DFT results

Formula, Space group, System, Theory, Remark, Result
TaVC2, P4mm, -, PET-OMAD-S (machine-learned potential), -, lowest zone-centre optic mode frequency (negative when imaginary) 73.05 cm⁻¹
Ba2In2O5 (barium indium oxide), I-42m, -, r2SCAN+D4, -, lowest zone-centre optic mode frequency (negative when imaginary) 97.54 cm⁻¹; ⟨ε∞⟩ 4.140; long-wavelength refractive index n∞ averaged over polarisation directions 2.035; birefringence n∥ − n⊥ relative to the optic axis -0.032
AuMoZr2, P4/mmm, "[100], [001] shear strain component = +1.5%", PBEsol, "doubtful: differences from other cells or methods may come from unequal k-meshes, smearings or other settings", lowest zone-centre optic mode frequency (negative when imaginary) 105.7 cm⁻¹
B4P3Sb, Amm2, -0.75% uniaxial strain parallel to [001], PBEsol, -, lowest zone-centre optic mode frequency (negative when imaginary) 126.6 cm⁻¹; Tr(κL)/3 at room temperature 167.1 W m-1 K-1; directionally averaged lattice thermal conductivity at room temperature without isotope scattering 190.3 W m-1 K-1